Computed values

rev-vdW-DF2 gives NiMnS2 (P-4m2) a density of states within about 0.4 eV of the Fermi level of 0.694 states/eV per atom. r2SCAN+rVV10 gives Sn2CdCu3O6 (P4mm) a density of states within about 0.4 eV of the Fermi level of 0.235 states/eV per atom. WC gives CuAg (R-3m) a density of states within about 0.4 eV of the Fermi level of 0.287 states/eV per atom. r2SCAN meta-GGA gives a neutral Pt-on-Si antisite (5-fold site) in Ca2Pt4GaSi3 (P-4m2) (40-atom cell) a density of states within about 0.4 eV of the Fermi level of 0.458 states/eV per atom. r2SCAN meta-GGA predicts that a neutral gold interstitial (Au_i) in Zn4Ag4Au5 (P-1) (calculated in a cell of 26 atoms) (remark: doubtful: the cell, or its vacuum, may be too small for this result) has a density of states within about 0.4 eV of the Fermi level of 0.247 states/eV per atom. r2SCAN meta-GGA gives Au2AgPd4 (C2/c) a density of states within about 0.4 eV of the Fermi level of 0.987 states/eV per atom. vdW-DF3-opt2 gives Nb2Ta3HfC6 (P3m1) a density of states within about 0.4 eV of the Fermi level of 0.314 states/eV per atom. v2-sregTM predicts that Ta4AuGa (I422) has a density of states within about 0.4 eV of the Fermi level of 0.625 states/eV per atom.